DFT results

At the HSE06 level, trigonal Zn3GaO3N [P3m1] shows a total magnetic moment per formula unit of 0.00 μB.
According to r2SCAN, orthorhombic Ca2Ga2O5 [Ima2] has a total spin moment of 0.00 μB per formula unit.
According to r2SCAN, orthorhombic TaGeAs [Pnma] has a magnetic moment of 0.00 μB/formula unit.
According to HSE06, monoclinic LaAs2P3 [P2_1/m] has a total magnetic moment per formula unit of 0.00 μB.
According to PBEsol, trigonal Cr2MoRh9 [P-3m1] (remark: another spin order may be lower) has a magnetic moment per formula unit of 2.92 μB.
At the r2SCAN+D4 level, HfIrTe4 [Pmn21] shows a net moment of 0.00 μB/formula unit.
At the r2SCAN+rVV10 level, phosphammite ((NH4)2HPO4) shows a net moment of 0.00 μB/formula unit.
At the PBE level, cubic PdSn [Pm-3m] shows a magnetic moment of 0.00 μB per formula unit.